Computed values

La5RhBi2 (Pnma, no. 62)
functional: r2SCAN+rVV10
energy above hull: 0.0 meV/atom
cohesive energy: 4.92 eV/atom
density: 7.90 g/cm³
formation energy with spin-orbit coupling: -0.903 eV/atom

MnAl2I2Cl6 (C2/m, no. 12)
functional: r2SCAN+U+rVV10
energy above hull: 71 meV/atom
density: 2.77 g/cm³
formation energy with spin-orbit coupling: -1.444 eV/atom

AgZn2GaTe4 (I-42m)
functional: r2SCAN+rVV10
energy above hull: 5 meV/atom
cohesive energy: 2.86 eV/atom
density: 5.84 g/cm³
formation energy with spin-orbit coupling: -0.404 eV/atom

BaMnO2At (Cmcm, no. 63)
functional: r2SCAN+U+rVV10
energy above hull: 6 meV/atom
density: 5.90 g/cm³
formation energy with spin-orbit coupling: -2.183 eV/atom

CrAmTeO6 (P-31c)
functional: r2SCAN+U
energy above hull: 0.0 meV/atom
density: 7.38 g/cm³
formation energy with spin-orbit coupling: -2.224 eV/atom

Ba3In2MoO9 (Immm, no. 71)
functional: r2SCAN
energy above hull: 0.0 meV/atom
cohesive energy: 5.34 eV/atom
density: 6.76 g/cm³

Rb2ZnO2 (P21/c, no. 14)
functional: r2SCAN
energy above hull: 0.0 meV/atom
cohesive energy: 3.16 eV/atom
density: 4.24 g/cm³

Ca2LaAgF8 (I4/mmm, no. 139)
functional: r2SCAN
energy above hull: 38 meV/atom
cohesive energy: 5.28 eV/atom
density: 4.53 g/cm³

FrRbAt2O6 (Pm, no. 6)
functional: r2SCAN
energy above hull: 10 meV/atom
density: 7.16 g/cm³
formation energy with spin-orbit coupling: -0.840 eV/atom

CrZrF6 (I4/mmm, no. 139)
functional: r2SCAN+U
energy above hull: 37 meV/atom
density: 3.06 g/cm³

SrScNpO6 (P-31c)
functional: r2SCAN
energy above hull: 73 meV/atom
cohesive energy: 6.21 eV/atom
density: 5.61 g/cm³
formation energy with spin-orbit coupling: -3.230 eV/atom

Sr10N5Br4Cl (R-3m)
functional: r2SCAN
energy above hull: 0.0 meV/atom
cohesive energy: 3.98 eV/atom
density: 4.46 g/cm³